DFT results

Within r2SCANh, In$_3$AlN$_4$ in Cm is found to have a magnetic moment of 0.00 μB per formula unit.
AgAuV$_2$O$_4$ in Ama2 was studied in r²SCAN, where its magnetic moment equals 0.00 μB/formula unit.